First-principles data

compound & space group & method & n-side electron DOS mass [m_e] & computed difference between the lowest direct and fundamental band gaps (E$_{dir}$ − E$_{g}$) [eV] \\
\hline
orthorhombic ordered Bi$_{2}$Se$_{1.5}$S$_{1.5}$ & Pmc2$_{1}$ & HSE06 with spin-orbit coupling & 1.04 & 0.01 \\